DFT results

According to r2SCAN, MgAg₃Sn intermetallic [#63] has a modulus of rigidity (G) of 20.2 GPa, an elastic modulus of 55.8 GPa, a Poisson ratio (ν) of 0.38, a mass density of 8.19 g cm⁻³, a bulk modulus of 78.0 GPa and a universal elastic anisotropy (AU) of 2.5. At the r²SCAN with HSE06 band edges level, the interface between MoSi₂ and Si (110), with Ba segregation (remark: this method failed its lab check) shows an n-SBH of 0.41 eV and a p-SBH of 0.71 eV. According to r²SCAN+rVV10, ordered Cs₀.₇₅Li₀.₂₅I [#63] has an energy above the hull (EAH) of 39 meV atom⁻¹, an energy of cohesion of 2.88 eV atom⁻¹, a mass density of 3.86 g cm⁻³ and a ΔEf with SOC of -1.641 eV atom⁻¹. According to HSE06, the calcium chromium oxide CaCrO₃ [#15] has a calculated minimum direct band gap of 1.84 eV. According to r2SCAN, Be interstitial migration in STO [#140] (tetragonal, q = +2) has a 3D migration barrier of 1.28 eV. At the HSEsol level, Sn-site Nb (Nb_Sn) in tantalum tin oxide Ta₂SnO₆ [#15] (1 in 4) shows a calculated max. energy gap near EF of 1.901 eV, a calculated gap between the highest occupied and lowest unoccupied levels of 0.990 eV, a net spin magnetisation per cell of 3 μ_B and a largest on-site spin moment of 1.357 μ_B. At the r²SCAN+U level, Ni₂Mn₃FeP₆O₂₄ [#1] shows a bulk modulus of 150 GPa. At the r2SCAN level, the scandium nickel carbide ScNiC₂ [#129] shows a real part ε1 of the complex permittivity for 633 nm light of -0.96 and an Im(ε) at 633 nm of 20. At the HSE06 level, NbWRhCu intermetallic [#25] shows a calculated energy band gap of 0.00 eV. At the r²SCAN+U level, iron orthotitanate [#15] shows a modulus of rigidity (G) of 51.3 GPa, an elastic modulus of 139 GPa, a Poisson ratio (ν) of 0.36, a mass density of 4.74 g cm⁻³, a bulk modulus of 159 GPa and a universal elastic anisotropy (AU) of 1.1. As measured, Fe2TiO4 (spinel, Fd-3m) has a bulk modulus of 121 GPa. As measured, Fe2TiO4 (ulvöspinel, Fd-3m) has a density of 4.78 g/cm³. According to G₀W₀@r²SCAN (with r²SCAN's spin-orbit coupling added), Li₂Ga₇ intermetallic [#160] has a calculated smallest direct gap from G0W0 with spin-orbit coupling of 0.81 eV and a calculated G0W0+SOC direct–fundamental gap difference of 0.61 eV. At the r2SCAN level, K₃AuSn₄ intermetallic [#59] shows a per-atom electron population of the occupied Sn(5p) states of 2.9 and a tin 5p band centre (filled states only, valence band top at zero) of -1.78 eV.